First-principles data

Within PET-OMat-S (machine-learned potential), BaSe (space group R3m, #160) is found to have a unit cell volume (hexagonal axes) of 448.6 Å³ and a number of atoms in the cell of 12.
Within r²SCAN, GeSi3 (space group P2/m) is found to have a unit cell volume of 165.9 Å³ and a number of atoms in the cell of 8.
Sn₅SbAs₆ (space group Cm, #8) was studied in PET-OMAD-S (machine-learned potential), where its cell volume V (24 atoms) equals 589.6 Å³.
Within r²SCAN+rVV10, Ra₇SrO₈ (space group P4/mmm, #123) is found to have a unit-cell volume of 358.2 Å³ and a number of atoms in the cell of 16.
Within PBEsol, CdSn₂Te₃ (space group I4/mmm, #139) is found to have a unit-cell volume of 355.7 Å³, a number of formula units Z of 2 and a volume per atom of 29.64 Å³.
MgZrF6 (space group P4/mmm) was studied in PBE0, where its conventional cell volume equals 134.6 Å³, its number of formula units Z equals 1 and its volume per atom equals 16.82 Å³.
Within PBE, UCuSn (space group P6₃/mmc, #194) is found to have a cell volume V (6 atoms) of 121.3 Å³.
Within PBEsol, Li₉Si₂Ge (space group Immm, #71) is found to have a volume of the unit cell of 350.4 Å³ and a number of formula units Z of 2.
Ti₃NbAl₂ (space group P3̄m1, #164) was studied in PET-MAD-S 1.6 (machine-learned potential), where its cell volume V (6 atoms) equals 99.81 Å³ and its volume per atom equals 16.63 Å³.
Within r²SCAN+rVV10, SnGeO3 (space group R-3) is found to have a cell volume (hexagonal axes) of 438.0 Å³ and a number of atoms in the cell of 30.
Li₄InVO₆ (space group Cm, #8) was studied in PBEsol, where its volume of the unit cell equals 277.4 Å³, its number of atoms in the cell equals 24 and its volume per atom equals 11.56 Å³.
Within r²SCAN, Ge3P4 (space group P-43m) is found to have a unit-cell volume of 142.4 Å³ and a number of formula units Z of 1.
Within MACE-MPA-0 (machine-learned potential), TaIn₂ (space group P4/mmm, #123) is found to have a volume of the unit cell of 64.55 Å³ and a number of formula units Z of 1.
YbGe₂As₂ (space group R3̄m, #166) was studied in r²SCAN+D4, where its unit cell volume (hexagonal axes) equals 327.6 Å³ and its number of formula units Z equals 3.
Sr₂CaBiP (space group P4/mmm, #123) was studied in r²SCAN+rVV10, where its unit cell volume equals 177.4 Å³ and its number of atoms in the cell equals 5.
Ca₂LaFe₃O₈ (space group Pmc2₁, #26) was studied in r²SCAN+U, where its unit cell volume equals 345.8 Å³, its number of atoms in the cell equals 28 and its volume per atom equals 12.35 Å³.
Ge₁₁C (space group P3m1, #156) was studied in HSEsol, where its cell volume V equals 246.5 Å³ and its number of atoms in the cell equals 12.
Within r²SCAN, BaMg₂Sn (space group Cmcm, #63) is found to have a cell volume V (Z = 4) of 495.2 Å³.
Within HSE06, PbO (space group Fm3̄m, #225) is found to have a unit cell volume (Z = 4) of 141.1 Å³.
AuAlSb4O12 (space group P2/m) was studied in PBE, where its unit-cell volume equals 224.1 Å³ and its number of formula units Z equals 1.
B1 MnO was studied in PBEsol (remark: not the ground state), where its volume of the unit cell equals 81.72 Å³, its number of formula units Z equals 4 and its volume per atom equals 10.21 Å³.
Within r²SCAN+rVV10, Tl₃SbTeSe₂ (space group P2₁, #4) is found to have a volume of the unit cell of 887.3 Å³ and a number of formula units Z of 4.
Ti3AlC2 (space group P63/mmc) was studied in r²SCAN, where its cell volume V (12 atoms) equals 152.3 Å³.
LiYSe₂ (space group P3̄m1, #164) was studied in HSE06, where its volume of the unit cell (Z = 1) equals 92.73 Å³.
Within revPBE+D3, cubic perovskite BaTiO₃ is found to have a conventional cell volume of 63.70 Å³ and a number of atoms in the cell of 5.
Within HSE06+D3, ordered Mg₀.₈Cd₀.₂Te (space group P6₃/mmc, #194) is found to have a conventional cell volume of 500.8 Å³ and a number of atoms in the cell of 20.
Within r²SCAN, Ag₂₄NiP₂₃S₂₄ (space group Cm, #8) is found to have a cell volume (Z = 2) of 2978 Å³ and a volume per atom of 20.68 Å³.
Fe₅Pd₃ (space group P1̄, #2) was studied in r²SCAN, where its volume of the unit cell (Z = 2) equals 213.0 Å³ and its volume per atom equals 13.31 Å³.
Fe₆MnPdB₄ (space group Amm2, #38) was studied in HSE06, where its unit cell volume (24 atoms) equals 239.4 Å³.
Within r²SCAN, Y₂Co₃ZnGe₄ (space group P4̄m2, #115) is found to have a conventional cell volume (10 atoms) of 162.4 Å³.
Ta₃Pd (space group Pm3̄n, #223) was studied in r²SCAN, where its unit-cell volume equals 137.8 Å³ and its number of formula units Z equals 2.
Within PBEsol, MgZnPb₂As₄ (space group I4̄, #82) is found to have a unit cell volume of 442.0 Å³, a number of atoms in the cell of 16 and a volume per atom of 27.62 Å³.